Computed values

orthorhombic MnTaHf (#74) | r2SCAN | E_above_hull: 38 meV per atom | cohesive energy per atom: 5.91 eV/atom | Fermi-level density of states: 0.78 per eV per atom | unrenormalised electronic heat capacity coefficient: 5.55 mJ/(mol K²) | volumetric mass density: 13.25 g/cm^3 | formation energy with SOC: -0.068 eV/atom
tetragonal Co2Na5S4Br (#107) | r2SCAN | constant-volume heat capacity (Cv, 50 K): 83 J/(mol K) | constant-volume heat capacity (Cv, 100 K): 184 J/(mol K) | constant-volume heat capacity (Cv, 200 K): 259 J/(mol K) | constant-volume heat capacity (Cv, 298 K): 280 J/(mol K) | constant-volume heat capacity (Cv, 600 K): 294 J/(mol K) | constant-volume heat capacity (Cv, 1000 K): 298 J/(mol K)
Hf5VNb2Co4 (I4/mmm) | PBEsol+DMFT | electronic heat capacity coefficient: 52.25 mJ/(mol K²)
orthorhombic Ir7Sc3B2 (#65) | r2SCAN | E_above_hull: 107 meV per atom | cohesive energy per atom: 6.97 eV/atom | Fermi-level density of states: 0.45 per eV per atom | unrenormalised electronic heat capacity coefficient: 12.8 mJ/(mol K²) | volumetric mass density: 14.44 g/cm^3 | formation energy with SOC: -0.743 eV/atom
trigonal Mn2YGdCl2 (#156) | r2SCAN+rVV10 | E_above_hull: 66 meV per atom | cohesive energy per atom: 4.24 eV/atom | Fermi-level density of states: 0.27 per eV per atom | unrenormalised electronic heat capacity coefficient: 3.84 mJ/(mol K²) | volumetric mass density: 5.03 g/cm^3
orthorhombic Ru3WSc2 (#65) | r2SCAN | E_above_hull: 15 meV per atom | cohesive energy per atom: 6.29 eV/atom | Fermi-level density of states: 0.26 per eV per atom | unrenormalised electronic heat capacity coefficient: 3.66 mJ/(mol K²) | volumetric mass density: 10.13 g/cm^3 | formation energy with SOC: -0.468 eV/atom
monoclinic RhY6Se3S2 (#12) | r2SCAN | E_above_hull: 9 meV per atom | cohesive energy per atom: 5.55 eV/atom | Fermi-level density of states: 0.40 per eV per atom | unrenormalised electronic heat capacity coefficient: 11.3 mJ/(mol K²) | volumetric mass density: 5.60 g/cm^3
MgAg2Au (P4/mmm) | r2SCAN | E_above_hull: 47 meV per atom | cohesive energy per atom: 2.98 eV/atom | Fermi-level density of states: 0.27 per eV per atom | unrenormalised electronic heat capacity coefficient: 2.56 mJ/(mol K²) | volumetric mass density: 10.45 g/cm^3 | formation energy with SOC: -0.261 eV/atom
tetragonal GaNi5P (#123), at the lattice parameters of Pd5GaP | PBEsol+DMFT | electronic heat capacity coefficient: 7.721 mJ/(mol K²)
tetragonal SnTi2AsTe2 (#115) | PBEsol+DMFT | electronic heat capacity coefficient: 8.634 mJ/(mol K²)
tetragonal Al4NiCo (#123) | PBEsol+DMFT | electronic heat capacity coefficient: 9.024 mJ/(mol K²)
Mn2FeO3 (C2/m) | self-consistent phonons (a learned potential corrected by r2SCAN+U, on DFT's structure as the potential relaxed it when warm) | minimum temperature with no imaginary phonon modes in SCPH with an r2SCAN+U-corrected interatomic potential: 0.0 K | anharmonicity score at 300 K, neglecting zero-point vibrations, from SCPH using a potential corrected to the r2SCAN+U level: 0.28 | static frequency ω of the lowest-lying zone-boundary phonon that doubles the unit cell, calculated by SCPH at 300 K with a potential corrected to the r2SCAN+U level: 57 cm-1 | SCPH-renormalized static frequency of the softest optical phonon at q = 0 and T = 300 K in an ML potential corrected to r2SCAN+U: 112 cm-1 | SCPH static frequency of the lowest-lying superlattice phonon at 300 K (ML potential corrected to the r2SCAN+U level): 57 cm-1 | vibrational entropy S_vib at 300 K from SCPH with an r2SCAN+U-corrected potential: 135.6 J/(mol K)